First-principles data

Formula	Space group	System	Theory	Remark	Result
YW4B	P6/mmm	-	r2SCAN	-	energy of formation 0.14 eV/atom
Zr6AlS2	Pnnm	-	r2SCAN	-	energy of formation -0.98 eV/atom
Sr2AlTaO6 (strontium aluminum tantalum oxide)	P4/mmm	-	r²SCAN shifted to the HSE06 gap	-	refractive index at 589 nm (across c) 2.01; refractive index at 589 nm (along c) 2.08
VAs (vanadium arsenide)	P-6m2	-	r2SCAN	-	colour CIELAB (L*) 78; colour CIELAB (a*) -9; colour CIELAB (b*) 9; colour CIELAB (C*) 12
SrSnS2 (strontium tin sulfide)	R-3m	-	PBEsol	-	lowest optical phonon at the zone centre (negative if imaginary) 55.07 cm⁻¹
CsHIF	Cm	-	r²SCAN+rVV10	-	electrons per atom (filled shells, F 2p) 5.6; band centre from the valence band top (filled shells, F 2p) -5.15 eV
TaTi4CN4	P3m1	-	SevenNet-0 (machine-learned potential)	-	elastic constant C44 70.14 GPa; Poisson's ratio (Hill average) 0.312; longitudinal speed of sound in a polycrystal 8.067 km/s; transverse speed of sound in a polycrystal 4.217 km/s; elastic Debye temperature 646.3 K
ScSbTe	Pnma	-	r²SCAN+rVV10	-	electrons per atom (filled shells, Te 5s) 1.8; band centre from the valence band top (filled shells, Te 5s) -11.70 eV; electrons per atom (filled shells, Te 5p) 4.5; band centre from the valence band top (filled shells, Te 5p) -3.26 eV
intermetallic Li7Pb2	P-3m1	-	r²SCAN, for the best-conducting or the mean polarisation	-	energy of the lowest plasmon for the best-conducting or the mean polarisation 1.17 eV
intermetallic Y2ZnGa	P4/mmm	-	r2SCAN	-	permittivity at 633 nm (ε1) 2.7; permittivity at 633 nm (ε2) 26
InGa2Al3Sb6 (indium gallium aluminum antimonide)	P3m1	-	MACE-MPA-0 (machine-learned potential)	-	lowest optical phonon at the zone centre (negative if imaginary) 28.26 cm⁻¹
Pu2C3-type Th2C3	-	(100) facet	r2SCAN	-	work function 2.46 eV
intermetallic Mg2NbRh3	P-3m1	-	r2SCAN	-	wavelength (dip in reflectance) 650 nm; reflectance (dip in reflectance) 50 %
Hf3SiO8	P-43m	holes	r²SCAN+SOC	The holes are so heavy that they may hop rather than move in bands, which the calculation assumes	highest power factor over relaxation time (300 K) 35 ×10¹⁰ W/(m K² s); highest power factor over relaxation time (600 K) 43 ×10¹⁰ W/(m K² s); highest power factor over relaxation time (900 K) 44 ×10¹⁰ W/(m K² s)
Mg3Au4Al4	Immm	-	r2SCAN	-	interband ε2 (3 eV) 9.0; interband ε2 (5 eV) 3.7
Ag2HgSiSe4	I-42m	-	PET-MAD-S 1.6 (machine-learned potential)	-	volume 25.9 Å³/atom
Ag2UO4 (silver uranium oxide)	I4/mmm	-	r2SCAN	-	mean electron mass 0.50 m_e
C13H18N2O5	P2_1	-	r²SCAN+rVV10	-	electrons per atom (filled shells, N 2p) 3.3; band centre from the valence band top (filled shells, N 2p) -4.01 eV
intermetallic V9Cu	Cmmm	-	r2SCAN	-	field gradient Vzz (Cu) 2.77 ×10²¹ V/m²; field gradient's asymmetry (Cu) 0.93; quadrupole coupling size (Cu) 14.8 MHz; highest NQR line (Cu) 8.38 MHz
intermetallic MnSnNi6	P4/mmm	2:2 superlattice	PBEsol	-	density of states within about 0.4 eV of the Fermi level 0.992 states/eV per atom; spin polarisation near the Fermi level 7.78 %; largest spin moment on one atom 3.121 μB; magnetocrystalline anisotropy (positive for an easy axis) 0.000 meV/atom; magnetocrystalline anisotropy per volume (positive for an easy axis) 0.005 MJ/m³; orbital moment of the most magnetic element 0.015 μB
Cu2AlGaO4	P-6m2	-	HSE06	-	calculated smallest direct gap 3.904 eV
W2CSe2	R-3m	-	SCAN+rVV10	-	density of states within about 0.2 eV of the Fermi level 0.321 states/eV per atom
Rb2AgCl3 (rubidium silver chloride)	Pnma	(101) facet, top layer Rb, then Cl, Cl and Cl	r²SCAN+rVV10	-	outer atoms move out from slab middle (Rb) -0.33 Å
Rh2WO6 (rhodium tungsten oxide)	P4_2/mnm	(001) facet, top layer Rh, then 2 O	r2SCAN	-	work function 4.29 eV
zinc-blende ZnS	F-43m	Ge substituting for S (Ge_S)	DD-RSH-CAM	-	zero phonon line (electron capture at charge +1) 2.23 eV; relaxation energy (electron capture at charge +1) 0.67 eV; mean phonon energy (electron capture at charge +1) 24 meV; lower bound on the Huang Rhys factor (electron capture at charge +1) 27.3; classical barrier to nonradiative capture (electron capture at charge +1) 0.91 eV; emission peak if radiative (electron capture at charge +1) 1.56 eV
EuMgSi2O6	C2/c	-	r2SCAN	-	net moment 0.70 μB/atom
Cs2AlH4F	P4/mmm	-	HSE06	-	density 3.236 g/cm³; mean distance to the nearest neighbour 2.091 Å; lattice constant a 6.408 Å; lattice constant c 3.947 Å; mean distance from F to its nearest neighbour 1.973 Å; mean distance from H to its nearest neighbour 1.730 Å
intermetallic MoRh2Co	Cmcm	-	AM05	doubtful	net moment 0.00 μB/atom
Mg4B6O13	I-43m	(110) facet, top layer a half layer of B, then 2 O, from the bulk band edges	HSE06	-	surface ionization energy 8.64 eV
Li4Fe2SiO7	P-1	-	r²SCAN+U	-	net moment 0.00 μB/atom
Zr6C2N	P4_2/mnm	-	r2SCAN	-	electrons per atom (filled shells, Zr 4d) 2.9; band centre from the Fermi level (filled shells, Zr 4d) -1.92 eV; electrons per atom (filled shells, C 2p) 3.3; band centre from the Fermi level (filled shells, C 2p) -3.00 eV; electrons per atom (filled shells, N 2p) 4.1; band centre from the Fermi level (filled shells, N 2p) -4.60 eV
KLuO2 (potassium lutetium oxide)	R-3m	-	r2SCAN	-	rms displacement along one axis at 0 K (K) 0.055 Å; rms displacement along one axis at 0 K (Lu) 0.029 Å; rms displacement along one axis at 0 K (O) 0.055 Å